We ran r2SCAN meta-GGA on a film of crystalline Nb3Al on ZrO2, with 4.5 interfacial O atoms per nm² (remark: a learned potential made the glass; this method failed its lab check) and found that its effective work function (EWF) is 3.731 eV.
We ran r2SCAN meta-GGA on a film of ZrN on HfO2 (remark: a learned potential made the glass; this method failed a lab check: effective work function on HfO₂) and found that its effective work function (EWF) is 3.44 eV.
We ran r2SCAN meta-GGA on a film of Ti3Ir on Al2O3 (remark: a learned potential made the glass; this method failed a lab check: effective work function on HfO₂) and found that its effective work function (EWF) is 3.761 eV.
We ran r2SCAN meta-GGA on crystalline Ti3TaN4 on amorphous Al2O3 with 7 O/nm² between them (remark: a learned potential made the glass; this method failed its lab check) and found that its effective work function (EWF) is 5.390 eV.
When a film of Ir3Zr on ZrO2 is calculated with r2SCAN meta-GGA (remark: a learned potential made the glass; this method failed a lab check: effective work function on HfO₂), the effective work function (EWF) is 4.372 eV.
When a film of Ru3Mo on Al2O3 is calculated with r2SCAN meta-GGA (remark: a learned potential made the glass; this method failed a lab check: effective work function on HfO₂), the effective work function (EWF) is 4.45 eV.
When a film of Mo3Mn on Al2O3 is calculated with r2SCAN meta-GGA (remark: a learned potential made the glass; this method failed a lab check: effective work function on HfO₂), the effective work function (EWF) is 3.87 eV.
When a film of crystalline NbRu on HfO2 is calculated with r2SCAN meta-GGA (remark: a learned potential made the glass; this method failed its lab check), the effective work function (EWF) is 3.981 eV.